Calculated properties

At the r2SCAN meta-GGA level, Ga2SiAs (P-4m2) shows a shear modulus of 27 GPa and a Young's modulus of 72 GPa.
At the HSE06 hybrid DFT level, the Mo2 V9(110) surface (C2/m) (7.9 Å film) shows a density of states within about 0.2 eV of the Fermi level of 0.787 states/eV per atom.
At the r2SCAN meta-GGA level, TaV2P (Cmcm) shows a net magnetic moment of 0.00 μB/atom.
According to DFT (PBEsol), Ag1 Ge2 Hf1 (P4/nmm) has a lowest optical phonon at the zone centre (negative if imaginary) of 75.01 cm⁻¹.
At the r2SCAN with HSE06 band edges level, the Zn_i defect in As2 O9 Zn4 (P21/c) (remark: further charges may be stable) shows a unpaired electrons (charge +2) of 0.00 and a unpaired electrons (charge +1) of 1.
At the r2SCAN+U level, K1 O8 P2 U1 (R-3) shows an other spins edge below the valence band top of 0.18 eV and an other spins edge above the conduction band bottom of 0.15 eV.
According to r2SCAN meta-GGA, As3 La1 Zn3 (P63/mmc) has a mean Bader basin volume (La) of 21.9 Å³, a mean Bader basin volume (Zn) of 16.1 Å³ and a mean Bader basin volume (As) of 29.1 Å³.
According to r2SCAN meta-GGA, Li6WN4 (lithium nitridotungstate) (P42/nmc) has a volume of 9.8 Å³/atom.
At the HISS level, NiAs-type TiSe (P63/mmc) (remark: doubtful: the run may have ended in a false, metastable or unconverged electronic or spin state) shows a lowest optical phonon at the zone centre (negative if imaginary) of 175.1 cm⁻¹.
At the r2SCAN+rVV10 level, Ba1 S2 Zn1 (Pnma) shows an elastic constant (C44) of 49.4 GPa, an elastic constant (C55) of 15.9 GPa and an elastic constant (C66) of 27.7 GPa.
At the r2SCAN+rVV10 with HSE06 band edges level, Zr on Y's site in YSc2In3Se6 (C2/m) (in the growth that favours it most) shows a formation energy with Fermi level in mid gap of 0.48 eV.
At the HSE06 hybrid DFT level, C24H16Cu2FeI4N8 (P-1) shows a calculated least direct gap of 3.15 eV, a calculated band gap with spin-orbit coupling of 3.12 eV and a calculated least direct gap with spin-orbit coupling of 3.14 eV.